{"compound": "Na2CaIrCl8", "space_group": "P2/m", "method": "r²SCAN+rVV10", "E above hull [meV/atom]": 72, "atomisation energy per atom [eV per atom]": 3.52, "density [g/cm3]": 3.15, "heat of formation with spin-orbit effects included [eV per atom]": -1.654, "E_coh (SOC) [eV per atom]": 3.45}
{"compound": "monoclinic Cs₃YTe₃ (221̄) surface", "space_group": "C2/m, no. 12", "method": "r2SCAN", "surface energy per unit area [J/m^2]": 0.17}
{"compound": "rhombohedral Na₄Sc₃PaTe₈", "space_group": "R3̄m, no. 166", "method": "r²SCAN+rVV10", "shortest Sc–Te distance [Å]": 2.96, "shortest Pa–Te distance [Å]": 3.08, "shortest Na–Te distance [Å]": 3.10}
{"compound": "wurtzite gallium(III) nitride", "space_group": "P6₃mc, no. 186", "system": "As_N-Zn_Ga associate", "method": "r2SCAN", "remark": "As_N–Zn_Ga can rearrange into a lower defect", "transition level ε(+/0) measured from the VBM [eV]": 0.13, "transition level ε(0/-) measured from the VBM [eV]": 1.04}
{"compound": "GdTaO4", "space_group": "I41/a", "method": "HSE06, on the structure from r²SCAN, of the electrons alone, at long wavelengths", "Δn": 0.042, "n": 2.020}
{"compound": "orthorhombic InGa₄P₄Sb", "space_group": "Imm2, no. 44", "system": "ε_biax = +2% in the (001) plane", "method": "HSE06", "lattice parameter a [Å]": 4.069, "unit cell dimension b [Å]": 20.62, "lattice parameter c [Å]": 5.548, "density [g/cm3]": 4.560, "mean nearest-neighbour distance [Å]": 2.429, "shortest Sb–neighbor distance in the first coordination shell [Å]": 2.649}
{"compound": "orthorhombic SrAg₂SiS₄", "space_group": "I222, no. 23", "system": "Vac_Sr defect", "method": "r²SCAN with HSE06 band edges", "transition level ε(0/-) measured from the VBM [eV]": 0.04, "transition level ε(0/-) measured down from the CBM [eV]": 1.67, "transition level ε(-/2-) measured from the VBM [eV]": 0.16, "transition level ε(-/2-) measured down from the CBM [eV]": 1.55}
{"compound": "monoclinic NaTlBeF₄", "space_group": "P2₁/m, no. 11", "method": "r²SCAN+rVV10", "formation energy from the elements [eV per atom]": -2.95}
{"compound": "rhombohedral In₄PSb₃", "space_group": "R3m, no. 160", "method": "PET-OMat-S (machine-learned potential)", "Voigt–Reuss–Hill shear modulus [GPa]": 19.09, "Hill-averaged Young's modulus [GPa]": 49.41, "elastic modulus C11 [GPa]": 69.99, "elastic modulus C12 [GPa]": 28.85, "elastic modulus C13 [GPa]": 20.11, "elastic modulus C33 [GPa]": 81.68}
{"compound": "amorphous Ga2O3", "system": "Ti on Ga's site", "method": "HSE06", "remark": "this method missed its lab check; a learned potential made the glass", "standard deviation over sites of the vertical charge transition level above the VBM, charge 0 to +1 [eV]": 0.26}
{"compound": "monoclinic InSbSe₄", "space_group": "P2/m, no. 10", "method": "r2SCAN", "Λ_50 at 300 K (phonon BTE, r2SCAN) [nm]": 29.0, "Γ_4ph/Γ_total of heat-carrying phonons at 300 K (r2SCAN, BTE) [%]": 5.5}
{"compound": "cubic Pd₃ScS₄", "space_group": "Pm3̄n, no. 223", "method": "r2SCAN", "⟨q_Bader⟩(Pd) [e]": 0.31, "⟨q_Bader⟩(Sc) [e]": 1.89, "⟨q_Bader⟩(S) [e]": -0.71}
{"compound": "tetragonal YAgSe₂ (001) surface", "space_group": "P4̄2₁m, no. 113", "system": "d_slab = 8.6 Å", "method": "rSCAN", "remark": "doubtful: it includes the strain energy of another functional's geometry", "surface energy per unit area [J/m^2]": 0.47}
{"compound": "orthorhombic MgSiAsP", "space_group": "I2₁2₁2₁, no. 24", "method": "r²SCAN with spin–orbit coupling", "intrinsic electrical conductivity divided by the relaxation time at 900 K [×10¹⁸ per Ω m s]": 0.00038}
{"compound": "NiP2O6", "space_group": "C2/c", "system": "at 600 K", "method": "r²SCAN+U", "frequency at which the normalised accumulated lattice thermal conductivity for 100 nm crystallites reaches 50% [cm^-1]": 64, "frequency at which the normalised accumulated lattice thermal conductivity for 100 nm crystallites reaches 90% [cm^-1]": 288}
{"compound": "monoclinic CuIrS₂", "space_group": "C2/m, no. 12", "system": "Mössbauer hyperfine parameters of 193Ir", "method": "r2SCAN", "Ir isomer shift relative to Ir metal [mm/s]": -0.69}
{"compound": "tetragonal IrPdIn₂", "space_group": "P4/mmm, no. 123", "method": "r2SCAN", "iridium 5d occupation number per atom": 8.2, "centre of gravity of the occupied Ir 5d states with respect to the Fermi energy [eV]": -2.81, "palladium 4d occupation number per atom": 9.4, "centre of gravity of the occupied Pd 4d states with respect to the Fermi energy [eV]": -3.44, "indium 5s occupation number per atom": 1.0, "centre of gravity of the occupied In 5s states with respect to the Fermi energy [eV]": -7.19}
{"compound": "SrGaAlTe4", "space_group": "P4/nbm", "method": "r²SCAN+D3(BJ)", "CBM effective mass [mₑ]": 0.21}
{"compound": "Mg2Al2Te2Se3", "space_group": "P-3m1", "system": "holes", "method": "r²SCAN with spin–orbit coupling", "S (900 K, doping 1e+18 cm⁻³) [uV/K]": 702, "S (900 K, doping 1e+19 cm⁻³) [uV/K]": 505, "S (900 K, doping 1e+20 cm⁻³) [uV/K]": 314, "S (900 K, doping 1e+21 cm⁻³) [uV/K]": 147}
{"compound": "CuMgPtSb", "space_group": "F-43m", "method": "r2SCAN", "mean atomic volume [Å³/atom]": 16.9}
{"compound": "scheelite-type BaMoO4", "space_group": "I41/a", "method": "evGW0@r²SCAN", "calculated smallest direct gap [eV]": 6.972, "lab value": "optical gap 4.3 eV (scheelite, powder, solid-state synthesis at 900 C, crystallite size 154 nm, UV-Vis absorption)"}
{"compound": "tetragonal BaPt₂O₄", "space_group": "I4₁/a, no. 88", "method": "r2SCAN", "mean atomic volume [Å³/atom]": 14.8}
{"compound": "In4GaAs5", "space_group": "Imm2", "method": "r²SCAN+rVV10", "remark": "doubtful: it includes the strain energy of another functional's geometry", "formation energy from the elements [eV per atom]": -0.36}
{"compound": "Mn2Fe2NiIrGa2", "space_group": "P-4m2", "method": "r²SCAN with spin–orbit coupling", "magnetocrystalline anisotropy K [MJ/m³]": 3.07, "magnetic anisotropy energy (MAE) [meV per magnetic atom]": 0.39}